Cu2ZnSnS4 [I-4], zinc-site manganese, 1 out of 4 / DFT-HSE06 / calculated widest gap near the Fermi level 1.389 eV / calculated gap between filled and empty levels 1.389 eV / net spin moment of the cell 5 μB / largest spin moment on one atom 4.433 μB